[r²SCAN+rVV10 shifted to the HSE06 gap] Ag8SnTe6 in Pmn21, orthorhombic: refractive index n (λ → ∞) = 3.31, high-frequency dielectric constant = 10.9, n at 589 nm = 4.13, birefringence in the long-wavelength limit = 0.051, optical birefringence at 589 nm = 0.438, E_onset (direct absorption, α = 1/μm) = 1.26 eV
[DFT-r2SCAN] Sr2PtZn2 in C2/m, monoclinic: modulus of rigidity (G) = 16.2 GPa, E-modulus = 42.9 GPa, Poisson's coefficient ν = 0.33, crystallographic density D_x = 6.44 g cm⁻³, bulk modulus −V(∂P/∂V) = 40.4 GPa, universal anisotropic index = 0.62